Calculated properties

formula; functional; remark; result
Pd on InGaAs2(110); r²SCAN with HSE06 band edges; "this method failed a lab check: a barrier's change between two contacts on one III–V crystal; this method failed a lab check: a barrier's change between two nitrides or other such compounds on Si or Ge"; "Schottky barrier height for electrons 0.07 eV; Schottky barrier height for holes 0.45 eV"
Ir(111) bonded to HfSiO4(101); r²SCAN+rVV10 with HSE06 band edges; -; Schottky barrier height for electrons 4.69 eV
P4mm BaTiO3(100) with a Pm-3m RuAl(110) overlayer; r²SCAN+rVV10 with HSE06 band edges; this method failed a lab check: a barrier's change between two metals on one substrate; "Schottky barrier height for electrons 0.50 eV; Schottky barrier height for holes 2.78 eV"
Ni5Ga3 on ZnSe(110); r²SCAN with HSE06 band edges; this method failed its lab check; "Schottky barrier height for electrons 0.94 eV; Schottky barrier height for holes 1.35 eV"